{"compound": "CoRuIr", "space_group": "Imm2", "method": "r2SCAN", "plasma energy ħω_p [eV]": 6.86, "Fermi velocity vF (rms) [×10⁵ m/s]": 4.77, "bulk resistivity × electron mean free path [×10⁻¹⁶ Ω m²]": 5.35, "ωp,min [eV]": 6.52, "Drude plasma energy (maximum over directions) [eV]": 7.33, "ρ × λ (best axis) [×10⁻¹⁶ Ω m²]": 4.63}